Calculated properties

Formula & Symmetry & System & Functional & Remark & Result \\
\hline
4H-zinc(II) selenide & - & T = 300 K & r2SCAN meta-GGA & - & lattice contribution to the thermal conductivity along a within one grain of size 100 nm 7.3 W/m-K; grain-interior phonon thermal conductivity parallel to b at 100 nm grain size 7.3 W/m-K; c-axis κ_ph within one 100 nm crystallite 6.3 W/m-K \\
Bi2Si2O7 & C2/m & - & r²SCANh & - & cell volume per atom 13.8 Å3/atom \\
Sb4Te2S & R-3m & - & r²SCAN+rVV10 & - & G 20.0 GPa; Young modulus 49.4 GPa; Poisson's ratio ν 0.24; D_calc 6.04 g/cm³; bulk modulus (K) 24.7 GPa; universal elastic anisotropy (A_U) 3.6 \\
Li3CeTe3 & R-3 & - & r²SCAN+rVV10 & - & mean Bader charge on lithium atoms 0.88 e; mean Bader charge on cerium atoms 1.71 e; mean Bader charge on tellurium atoms -1.45 e \\
Sb4Se3 & R-3m & under 3 GPa pressure & DFT-LDA & - & frequency of the lowest Γ-point optical mode (negative values denote imaginary frequencies) 47.35 cm-1 \\
Ti6N5 & C2/m & - & r2SCAN meta-GGA & - & ε_2^inter(3 eV) 6.7; ε_2^inter(5 eV) 5.1 \\
SrZn2PbTe4 & P2/m & - & SevenNet-l3i5 (machine-learned potential) & without LO-TO splitting & highest phonon wavenumber at q = 0 (without LO–TO splitting) 221 cm-1 \\
Ca3Au4In4 & Immm & - & r2SCAN meta-GGA & - & DOS at E_F 0.43 per eV per atom \\
SrPtAl & Pnma & - & r2SCAN meta-GGA & - & real part of the dielectric constant at a wavelength of 633 nm -3.1; Im(ε) at 633 nm 12 \\
RuRhGa2 & Fm-3m & - & r2SCAN meta-GGA & - & ε_2^inter(3 eV) 8.8; ε_2^inter(5 eV) 5.2 \\
ordered Ge0.75Si0.25(1 0 0) surface & P-4m2 & terminated by 2 Ge, with GeSi beneath, from the bulk band edges & HSE06 hybrid DFT & - & surface IP 4.89 eV \\
Sr2RhBiN & P4/mmm & - & r²SCAN+rVV10 & - & unscreened Drude plasma frequency ħω_p 3.78 eV; lowest unscreened intraband plasma energy over electric-field directions 2.78 eV; lowest volume plasmon energy E_p 7.58 eV; localized surface plasmon resonance quality factor −ε_1/ε_2 at 633 nm 0.24; solar absorptance α_s (opaque) 48 % \\
RbLaSnBr6 & P312 & - & HSE06+BSE & doubtful & binding energy of the first direct exciton 1.194 eV; optical gap (lowest bright exciton) 3.130 eV; 589 nm refractive index with excitonic contributions included 2.049 \\
Sc2HfCuAu2Zn3 & Amm2 & - & r2SCAN meta-GGA & - & unscreened Drude plasma frequency ħω_p 3.85 eV; lowest unscreened intraband plasma energy over electric-field directions 2.43 eV; lowest volume plasmon energy E_p 12.87 eV; localized surface plasmon resonance quality factor −ε_1/ε_2 at 633 nm 0.20; solar absorptance α_s (opaque) 40 %; T_vis of a 10 nm film 24 % \\
Zr2ZnGa5 & Cmmm & - & DFT (PBEsol) & - & frequency of the lowest Γ-point optical mode (negative values denote imaginary frequencies) -28.64 cm-1 \\
CsNaVSe3 & Cmcm & - & r²SCAN+rVV10 & - & enthalpy of formation -1.18 eV/atom \\
Ag3Mn3VSe8 & R-3m & - & DFT (PBEsol) & - & cell volume per atom 19.8 Å3/atom \\
Ti5VS10 & P-1 & - & r2SCAN meta-GGA & - & G 45.3 GPa; Young modulus 108 GPa; Poisson's ratio ν 0.19; D_calc 3.43 g/cm³; bulk modulus (K) 54.9 GPa; universal elastic anisotropy (A_U) 0.51 \\
TlMnPuBr6 & P-31c & - & r²SCAN+U & - & maximum spin moment within an atomic sphere 4.81 μ_B \\
CaAuScSe3 & P21/m & - & r²SCAN with spin–orbit coupling & The undoped crystal's own electrons and holes change the coefficient by 10 μV/K or more up to 10¹⁹ per cm³ at 300 K, up to 10²⁰ at 600 K and up to 10²⁰ at 900 K, and the second set's often at heavier doping and lower temperature too. Those values hang on the gap, and on giving electrons and holes the same relaxation time. r2SCAN usually makes a gap too narrow. HSE06 gives these bands a gap of 0.18 eV & intrinsic thermopower along the third most conductive direction at 300 K -44 μV/K; intrinsic thermopower along the third most conductive direction at 600 K -39 μV/K; intrinsic thermopower along the third most conductive direction at 900 K -47 μV/K \\
KFe3(SO4)2(OH)6 & R-3m & - & r²SCAN+U & - & m_e* (∥ ab) 3.3 m0 \\
Ca2BiF & P21/c & H_i center & r²SCAN+rVV10 with HSE06 band edges & - & (0/+) thermodynamic transition level above the valence band edge 0.38 eV; (0/+) thermodynamic transition level below the conduction band edge 1.18 eV; (−/0) thermodynamic transition level above the valence band edge 0.47 eV; (−/0) thermodynamic transition level below the conduction band edge 1.09 eV \\
La2GeI2 & R-3m & N_Ge center & HSE06 hybrid DFT & - & (0/+) thermodynamic transition level above the valence band edge 0.68 eV; (0/+) thermodynamic transition level below the conduction band edge 0.02 eV \\
BiSb3Te6 & Cm & electrons & r²SCAN with spin–orbit coupling & The undoped crystal's own electrons and holes change the coefficient by 10 μV/K or more up to 10¹⁸ per cm³ at 300 K, up to 10¹⁹ at 600 K and up to 10²⁰ at 900 K, and the second set's often at heavier doping and lower temperature too. Those values, of which some even have their sign reversed, hang on the gap, and on giving electrons and holes the same relaxation time. r2SCAN usually makes a gap too narrow. HSE06 gives these bands a gap of 0.12 eV & peak relaxation-time-normalized power factor at 300 K 6.8 ×10¹⁰ W/(m K² s); peak relaxation-time-normalized power factor at 600 K 18 ×10¹⁰ W/(m K² s); peak relaxation-time-normalized power factor at 900 K 30 ×10¹⁰ W/(m K² s) \\